PBEsol run on rhombohedral Al2In3N4Sb (R3m) finished: unit cell volume (hexagonal axes) = 482.8 Å³, number of atoms in the cell = 30
PET-MAD-S 1.6 (machine-learned potential) run on tetragonal GeP4Si2Zn (I-4) (remark: doubtful: it relaxed to a cell whose proportions differ from the given one's by over 8%) finished: unit cell volume = 308.2 Å³, number of formula units Z = 2
PET-OMAD-S (machine-learned potential) run on orthorhombic Ir2SiZr (Cmcm) finished: unit cell volume = 243.9 Å³, number of atoms in the cell = 16
PET-MAD-S 1.6 (machine-learned potential) run on triclinic F6InRbSn (P1) (remark: doubtful) finished: unit cell volume = 154.4 Å³, number of atoms in the cell = 9
r2SCAN+D3(BJ) run on monoclinic germanium disulfide (P2_1/c) finished: unit cell volume = 288.8 Å³, number of atoms in the cell = 12
CAM-B3LYP run on LuInC3N6 (R3c) finished: unit cell volume (hexagonal axes) = 977.8 Å³, number of formula units Z = 6
MACE-MPA-0 (machine-learned potential) run on cubic AlMnNbPt (F-43m) finished: unit cell volume = 237.2 Å³, number of formula units Z = 4
PBEsol run on half-Heusler InLiSn (F-43m) finished: unit cell volume = 303.2 Å³, number of atoms in the cell = 12, volume per atom = 25.26 Å³
PBE run on rhombohedral aluminium sulfide (R-3c) finished: unit cell volume (hexagonal axes) = 526.4 Å³, number of formula units Z = 6
HSE06 run on Ba2Se3 (I41md) finished: unit cell volume (20 atoms) = 649.5 Å³, volume per atom = 32.47 Å³
r2SCAN+D4 run on Ge4As2Te (R-3m) finished: unit cell volume (hexagonal axes, 21 atoms) = 450.7 Å³
r2SCAN run on full-Heusler Co2ScSn finished: unit cell volume (16 atoms) = 240.5 Å³